Simulation summary

CaHAsO₄ (No. 1)
functional: DFT (r2SCAN)
maximum longitudinal piezoelectric constant e_33: 0.39 C/m²
largest d_33 over all crystal orientations: 3.4 pC/N
g_33,max: 48.7 mV m/N
highest piezoelectric charge constant in shear: 4.4 pC/N
d_h: 2.6 pC/N
maximum thickness-extensional electromechanical coupling k_t²: 1.5 %

TbScNb2O8 (C2)
functional: DFT (PBEsol)
maximum longitudinal piezoelectric constant e_33: 0.59 C/m²
largest d_33 over all crystal orientations: 5.5 pC/N
g_33,max: 24.5 mV m/N
highest piezoelectric charge constant in shear: 16.0 pC/N
d_h: 0.2 pC/N
maximum thickness-extensional electromechanical coupling k_t²: 0.6 %